Simulation summary

Calculations on HfMgN2 in R-3m with DFT-r2SCAN yield a root-mean-square displacement of magnesium along the c axis at 298 K of 0.066 Å, a u_rms,⊥c(Mg, 298 K) of 0.075 Å, a root-mean-square displacement of hafnium along the c axis at 298 K of 0.060 Å, a u_rms,⊥c(Hf, 298 K) of 0.050 Å, a root-mean-square displacement of nitrogen along the c axis at 298 K of 0.061 Å and a u_rms,⊥c(N, 298 K) of 0.060 Å.
Calculations on Si4Ge3Sn in P3m1 with TM yield a calculated bandgap of 0.00 eV.
With r2SCAN+rVV10, we obtain for AgSbO7Se2 in Cmcm a ρ_calc of 5.55 g cm⁻³.
Calculations on an In-on-Cd substitution (InCd) in Cd2HgO3 in R-3m (in equilibrium with the phases into which the crystal would decompose) with r2SCAN with HSE06 band edges (remark: further charges may be stable; Its formation energy is below zero at every Fermi level, so either the crystal takes up this defect in bulk, or a competing phase that would limit it isn't listed) yield an E_form at the VBM (q = +1) of -1.42 eV and an E_form at the VBM (q = 0) of -0.12 eV.